With r²SCAN, we obtain for cubic perovskite LiEuH3 a magnetic moment of 7.0 μB/formula unit.

Calculations on BaTe2O6 [Cmcm] with r²SCAN yield a magnetic moment of 0.00 μB/formula unit.

Calculations on Sr2HfRuO6 [Fm-3m, cubic] with r²SCAN yield a magnetic moment of 2.0 μB/formula unit.

Calculations on CsNi25Sn5Te10 [P4/m, tetragonal] with r2SCAN+rVV10 yield a magnetic moment of 0.00 μB/formula unit.

With GGA-PBE, we obtain for BeIn2O4 [Fd-3m] a magnetic moment of 0.00 μB/formula unit.

Calculations on Zr4MnCu [I422, tetragonal] with r²SCAN yield a magnetic moment of 0.00 μB/formula unit.

With r²SCAN, we obtain for Co3RuB5 [I41/amd] (remark: the magnetic order is undecided) a magnetic moment of 0.00 μB/formula unit.

With r²SCAN, we obtain for SrSn [Cmcm, orthorhombic] a magnetic moment of 0.00 μB/formula unit.

Calculations on Ni6SbN2 [P-31m, trigonal] with r2SCAN+rVV10 yield a magnetic moment of 0.00 μB/formula unit.

With GGA-PBE, we obtain for TlTaO3 [R-3, rhombohedral] a magnetic moment of 0.00 μB/formula unit.

With GGA-PBEsol, we obtain for Rb2NaRuF6 [Fm-3m] (remark: other calculations of this phase find no net moment) a magnetic moment of 1.0 μB/formula unit.

Calculations on Ta10Mo2Ni7 [Cmmm, orthorhombic] with r²SCAN yield a magnetic moment of 0.00 μB/formula unit.

Calculations on Ni2PtPd [C2/m, monoclinic] with WC (remark: another spin order may be lower) yield a magnetic moment of 2.03 μB/formula unit.

With WC, we obtain for CoAl5 [P-3m1, trigonal] a magnetic moment of 0.46 μB/formula unit.

Calculations on gadolinium monosilicide [Pnma, orthorhombic] with GGA-PBE yield a magnetic moment of 0.00 μB/formula unit.

With GGA-PBEsol, we obtain for PdFePt2Ni4 [Pmmm, orthorhombic] (remark: another spin order may be lower) a magnetic moment of 6.40 μB/formula unit.

Calculations on Sc3TiO6 [P-1, triclinic] with r2SCAN+U yield a magnetic moment of 1.0 μB/formula unit.

Calculations on BaRuO4 [I41/a, tetragonal] with GGA-PBEsol (remark: not the ground state) yield a magnetic moment of 2.00 μB/formula unit.

Calculations on Li3C [R-3m] with r²SCAN yield a magnetic moment of 0.00 μB/formula unit.

With GGA-PBE, we obtain for Ca6Pt3Ge [P63mc, hexagonal] a magnetic moment of 0.00 μB/formula unit.

Calculations on YAl [Cmcm, orthorhombic] with r²SCAN yield a magnetic moment of 0.29 μB/formula unit.

Calculations on CuSn3As5 [P21/m, monoclinic] with r2SCAN+rVV10 yield a magnetic moment of 0.00 μB/formula unit.

Calculations on In4B [P4/mmm] with r²SCAN yield a magnetic moment of 0.00 μB/formula unit.

With r2SCAN+U, we obtain for Sr6Ti5O14(O2)2 [P21/c, monoclinic] a magnetic moment of 0.00 μB/formula unit.

With r2SCAN+rVV10, we obtain for HgZn2Te3 [Cc, monoclinic] a magnetic moment of 0.00 μB/formula unit.

With r2SCAN+rVV10, we obtain for NaInTe2 [Ibam, orthorhombic] a magnetic moment of 0.00 μB/formula unit.

Calculations on MoO2F2 [Cmcm] with r²SCAN yield a magnetic moment of 0.00 μB/formula unit.

Calculations on Hf3RhB5 [Cmcm] with r²SCAN (remark: the magnetic order is undecided) yield a magnetic moment of 0.39 μB/formula unit.

Calculations on TlBiHfTiO6 [R3m, rhombohedral] with r²SCAN yield a magnetic moment of 0.00 μB/formula unit.

With r²SCAN, we obtain for norsethite barium magnesium carbonate [R-3c, rhombohedral] a magnetic moment of 0.00 μB/formula unit.

With r²SCAN, we obtain for KYP2O7 [C2/c] a magnetic moment of 0.00 μB/formula unit.

With r²SCAN, we obtain for potassium iodate [R3, rhombohedral] a magnetic moment of 0.00 μB/formula unit.